r2SCAN+rVV10 gives ZrTaTe4 (space group P-3m1) a unit cell volume (6 atoms) of 173.1 Å³ and a volume per atom of 28.85 Å³. SOGGA gives HgBa2P2 (space group I4/mmm) a unit cell volume of 334.6 Å³, a number of atoms in the cell of 10 and a volume per atom of 33.46 Å³. DFT-PBEsol predicts that W7Cr6 (space group R-3m) has a unit cell volume (hexagonal axes) of 536.0 Å³, a number of formula units Z of 3 and a volume per atom of 13.74 Å³. DFT (LDA) gives ZnAu3Sc2Mg2 (space group P-4m2) a unit cell volume (8 atoms) of 135.5 Å³. DFT (r2SCAN) gives Sc5La3O12 (space group Ia-3d) a unit cell volume of 2278 Å³ and a number of atoms in the cell of 160. DFT-PBE predicts that ordered Sn0.25Si0.75 (space group Fmm2) has a unit cell volume (16 atoms) of 403.3 Å³ and a volume per atom of 25.21 Å³. r2SCAN+rVV10 predicts that Cs2NaScP2 (space group Ibam) has a unit cell volume of 737.8 Å³ and a number of formula units Z of 4. vdW-DF-cx predicts that Sr2RhCdN (space group P4/mmm) has a unit cell volume of 110.5 Å³, a number of formula units Z of 1 and a volume per atom of 22.10 Å³. r2SCAN+rVV10 gives Th6Ni4MgN11 (space group Immm) a unit cell volume (44 atoms) of 583.4 Å³. DFT (r2SCAN) gives Nd14Cu2P6S7 (space group R-3m) a unit cell volume (hexagonal axes) of 2116 Å³, a number of atoms in the cell of 87 and a volume per atom of 24.32 Å³. DFT-PBE gives HfIr3 (space group Pm-3m) a unit cell volume of 62.31 Å³ and a number of formula units Z of 1. r2SCAN+rVV10 predicts that OsZrP (space group P-62m) has a unit cell volume (Z = 3) of 137.2 Å³ and a volume per atom of 15.24 Å³. DFT (r2SCAN) predicts that Y6Zn23C (space group Fm-3m) has a unit cell volume (120 atoms) of 1974 Å³ and a volume per atom of 16.45 Å³. r2SCAN+rVV10 gives HfHo2Cs2S6 (space group C2/m) a unit cell volume of 639.5 Å³ and a number of formula units Z of 2. DFT (r2SCAN) predicts that SnAg6SO8 (space group I41/amd) has a unit cell volume of 931.1 Å³ and a number of atoms in the cell of 64. SCAN+rVV10 predicts that HgSnSeTe (space group Pmc21) has a unit cell volume of 222.6 Å³, a number of atoms in the cell of 8 and a volume per atom of 27.83 Å³. DFT (r2SCAN) gives Bi7Al8WB16O48 (space group C2) a unit cell volume (160 atoms) of 2136 Å³. DFT (r2SCAN) gives Cs2Ge2O5 (space group Cc) a unit cell volume (Z = 8) of 1485 Å³. r2SCAN+U predicts that VBrCl2 (space group C2/m) has a unit cell volume of 411.8 Å³ and a number of atoms in the cell of 16. r2SCAN+rVV10 predicts that CrBa2O4F2 (space group C2) has a unit cell volume (18 atoms) of 321.7 Å³ and a volume per atom of 17.87 Å³. MACE-MPA-0 (machine-learned potential) gives ordered Si0.25Ge0.75O2 (space group Immm) a unit cell volume of 222.8 Å³ and a number of atoms in the cell of 24. CHGNet 0.3.0 (machine-learned potential) predicts that NbW6Al (space group P4/mmm) has a unit cell volume of 129.8 Å³, a number of formula units Z of 1 and a volume per atom of 16.23 Å³. DFT (r2SCAN) gives SrBaO2 (space group R-3m) a unit cell volume (hexagonal axes) of 229.9 Å³ and a number of formula units Z of 3. SOGGA predicts that CuNiLa2Ge2 (space group P-6m2) has a unit cell volume (Z = 1) of 124.4 Å³.